Task: estimate the r2SCAN result for cubic Tm₁₅Co₁₆Ni₁₇ [F4̄3m, No. 216].
Answer: cell volume (192 atoms) 2784 Å³

Q: What does r2SCAN+U give for tetragonal WO₂ (tungsten(IV) oxide) [P4₂/mnm, No. 136]?
A: The volume of the unit cell is 70.08 Å³ and the number of formula units Z is 2.

Q: What does r2SCAN give for orthorhombic InTiF₅ [Imm2, No. 44]?
A: The unit cell volume is 267.9 Å³ and the number of atoms in the cell is 14.

Q: What does PBEsol give for Fe2Pt2Ni3 [Cmmm]?
A: The cell volume is 171.2 Å³ and the number of formula units Z is 2.

Task: estimate the MACE-MPA-0 (machine-learned potential) result for Sc3Bi2Te [C2/c].
Answer: volume of the conventional unit cell 642.9 Å³ and number of formula units Z 4

Task: estimate the PBE result for WOS [Cmmm].
Answer: cell volume V (12 atoms) 174.8 Å³

Q: What does r2SCAN+U give for tetragonal KPbPuBr₆ [P4₂nm, No. 102]?
A: The unit cell volume is 705.4 Å³ and the number of atoms in the cell is 18.

Task: estimate the PET-OMAD-S (machine-learned potential) result for monoclinic In₅BP₆ [C2/m, No. 12].
Answer: volume of the unit cell 461.2 Å³ and number of atoms in the cell 24